[r2SCAN+rVV10] RhSiSe3Cl (space group Cm): volume of the unit cell = 852.8 Å³, number of atoms in the cell = 36, volume per atom = 23.69 Å³